Simulation summary

LaNi5Ga2 [Immm] | r2SCAN | free-carrier plasma frequency 3.82 eV | Fermi velocity vF (rms) 3.91 ×10⁵ m/s | λ × ρ0 14.1 ×10⁻¹⁶ Ω m² | lowest free-carrier plasma energy 3.12 eV | maximum plasma frequency 4.18 eV | resistivity–mean free path product along the best axis 12.4 ×10⁻¹⁶ Ω m²